DFT results

Formula	Symmetry	Theory	Result
Ba2CmF8	C2/m	r²SCAN shifted to the HSE06 gap	real part of the refractive index for E ∥ b at 589 nm 1.73; principal refractive index at 589 nm (axis inclined 6° to c) 1.78; n(589 nm) nearly ⊥ bc 1.86
KAgZrS3	P21/m	r²SCAN shifted to the HSE06 gap	index of refraction at 589 nm along a principal axis tilted 22° from a 2.49; real part of the refractive index for E ∥ b at 589 nm 2.84; principal refractive index at 589 nm (axis inclined 41° to c) 2.86
AgCu₂MgO₂(SeO₄)₂	P1, No. 1	r²SCAN shifted to the HSE06 gap	RI at 589 nm (vibration direction 52° from b) 2.63; principal refractive index at 589 nm (axis inclined 42° to c) 2.03; index of refraction at 589 nm along a principal axis tilted 49° from a 2.40
CoMn₂Ti₃(PO₄)₆	P1, No. 1	r²SCAN+U shifted to the HSE06 gap	index of refraction at 589 nm along a principal axis tilted 55° from a 1.88; RI at 589 nm (vibration direction 55° from b) 1.89; principal refractive index at 589 nm (axis inclined 34° to c) 1.92
C₈H₉CoNO₆	P1̄, No. 2	r²SCAN+rVV10 shifted to the HSE06 gap	RI at 589 nm (vibration direction 35° from b) 1.53; index of refraction at 589 nm along a principal axis tilted 49° from a 1.84; principal refractive index at 589 nm (axis inclined 36° to c) 1.87
CsIn₂NpBr₆	R3, No. 146	r²SCAN+rVV10 shifted to the HSE06 gap	refractive index perpendicular to the c axis at 589 nm 1.94; refractive index at 589 nm for light polarized along c 1.93
AcCr₃(BO₃)₄	R32, No. 155	r²SCAN+U shifted to the HSE06 gap	refractive index perpendicular to the c axis at 589 nm 1.95; refractive index at 589 nm for light polarized along c 1.86
KCaBeF₅	C2/c, No. 15	r²SCAN shifted to the HSE06 gap	index of refraction at 589 nm along a principal axis tilted 11° from a 1.36; real part of the refractive index for E ∥ b at 589 nm 1.38; principal refractive index at 589 nm (axis inclined 12° to c) 1.38
LiPuCl5	C2/c	r²SCAN+rVV10 shifted to the HSE06 gap	refractive index at 589 nm nearly normal to the ab plane 1.83; real part of the refractive index for E ∥ b at 589 nm 1.84; index of refraction at 589 nm along a principal axis tilted 10° from a 1.92
NaCeTiO₄	P4/nmm, No. 129	r²SCAN+U shifted to the HSE06 gap	refractive index perpendicular to the c axis at 589 nm 2.15; refractive index at 589 nm for light polarized along c 2.07
Ra2OsO5(OH)	Cm	r²SCAN shifted to the HSE06 gap	index of refraction at 589 nm along a principal axis tilted 16° from a 2.15; real part of the refractive index for E ∥ b at 589 nm 2.26; principal refractive index at 589 nm (axis inclined 27° to c) 2.39
Li₂GdHoF₈	I4̄, No. 82	r²SCAN shifted to the HSE06 gap	refractive index perpendicular to the c axis at 589 nm 1.46; refractive index at 589 nm for light polarized along c 1.47
PON	Cc, No. 9	r²SCAN shifted to the HSE06 gap	refractive index at 589 nm for light polarized along c 1.66; real part of the refractive index for E ∥ b at 589 nm 1.73; RI (589 nm, ⊥ bc plane) 1.82
FrPaAs2	R-3m	r²SCAN+rVV10 shifted to the HSE06 gap	refractive index perpendicular to the c axis at 589 nm 5.63; refractive index at 589 nm for light polarized along c 3.38
Eu2TeBr2	R-3m	r²SCAN+rVV10 shifted to the HSE06 gap	refractive index perpendicular to the c axis at 589 nm 2.44; refractive index at 589 nm for light polarized along c 2.21
Li₂CrPoO₆	R3, No. 146	r²SCAN shifted to the HSE06 gap	refractive index perpendicular to the c axis at 589 nm 3.14; refractive index at 589 nm for light polarized along c 2.63
NaPb₂NpBr₈	P2/m, No. 10	r²SCAN+rVV10 shifted to the HSE06 gap	principal refractive index at 589 nm (axis inclined 15° to c) 1.99; real part of the refractive index for E ∥ b at 589 nm 2.01; index of refraction at 589 nm along a principal axis tilted 15° from a 2.02
Ca₂CeThAs₄	P2/m, No. 10	r²SCAN+rVV10 shifted to the HSE06 gap	RI (λ = 589 nm, ⊥ ab plane) 3.12; real part of the refractive index for E ∥ b at 589 nm 3.24; n (E ∥ a, λ = 589 nm) 3.21
Pb₄SBr₆	Cm, No. 8	r²SCAN shifted to the HSE06 gap+SOC	principal refractive index at 589 nm (axis inclined 19° to c) 2.68; index of refraction at 589 nm along a principal axis tilted 11° from a 2.73; real part of the refractive index for E ∥ b at 589 nm 2.78
AgMg₅O₆	C2/m, No. 12	r²SCAN shifted to the HSE06 gap	index of refraction at 589 nm along a principal axis tilted 33° from a 1.94; real part of the refractive index for E ∥ b at 589 nm 2.33; principal refractive index at 589 nm (axis inclined 56° to c) 3.31
Bi₂ScO₄I	P4/mmm, No. 123	r²SCAN shifted to the HSE06 gap+SOC	refractive index perpendicular to the c axis at 589 nm 2.79; refractive index at 589 nm for light polarized along c 2.70
TiSnO₃	P2₁/m, No. 11	r²SCAN+rVV10 shifted to the HSE06 gap	RI (λ = 589 nm, ⊥ ab plane) 2.34; real part of the refractive index for E ∥ b at 589 nm 2.39; n (E ∥ a, λ = 589 nm) 2.53
Sr₂ThF₈	I4/mmm, No. 139	r²SCAN shifted to the HSE06 gap	refractive index perpendicular to the c axis at 589 nm 1.46; refractive index at 589 nm for light polarized along c 1.47
Y3O3Se	R-3	r²SCAN shifted to the HSE06 gap	refractive index perpendicular to the c axis at 589 nm 2.89; refractive index at 589 nm for light polarized along c 2.83
CrBrCl₂	C2/m, No. 12	r²SCAN+U+rVV10 shifted to the HSE06 gap	principal refractive index at 589 nm (axis inclined 11° to c) 2.05; index of refraction at 589 nm along a principal axis tilted 28° from a 2.16; real part of the refractive index for E ∥ b at 589 nm 2.21
KTmCdBr6	P-31c	r²SCAN+rVV10 shifted to the HSE06 gap	refractive index perpendicular to the c axis at 589 nm 1.86; refractive index at 589 nm for light polarized along c 1.83
CsAgFeF₆	Pnma, No. 62	r²SCAN+U shifted to the HSE06 gap	n (E ∥ a, λ = 589 nm) 2.07; real part of the refractive index for E ∥ b at 589 nm 1.64; refractive index at 589 nm for light polarized along c 1.70
NaLi₄TaO₅	C2/m, No. 12	r²SCAN shifted to the HSE06 gap	real part of the refractive index for E ∥ b at 589 nm 1.83; principal refractive index at 589 nm (axis inclined 29° to c) 1.84; index of refraction at 589 nm along a principal axis tilted 48° from a 1.86
K₃PaO₄	Cmmm, No. 65	r²SCAN shifted to the HSE06 gap	n (E ∥ a, λ = 589 nm) 1.71; real part of the refractive index for E ∥ b at 589 nm 1.84; refractive index at 589 nm for light polarized along c 1.79
GaAl2Sb3	Cc	r²SCAN+rVV10 shifted to the HSE06 gap	real part of the refractive index for E ∥ b at 589 nm 4.05; index of refraction at 589 nm along a principal axis tilted 33° from a 4.06; principal refractive index at 589 nm (axis inclined 53° to c) 4.10
Li4GdTcO6	C2	r²SCAN shifted to the HSE06 gap	index of refraction at 589 nm along a principal axis tilted 10° from a 1.80; refractive index at 589 nm nearly normal to the ab plane 2.10; real part of the refractive index for E ∥ b at 589 nm 3.01
KNbOI₄	C2, No. 5	r²SCAN+rVV10 shifted to the HSE06 gap	real part of the refractive index for E ∥ b at 589 nm 2.31; index of refraction at 589 nm along a principal axis tilted 5° from a 3.20; refractive index at 589 nm nearly normal to the ab plane 3.49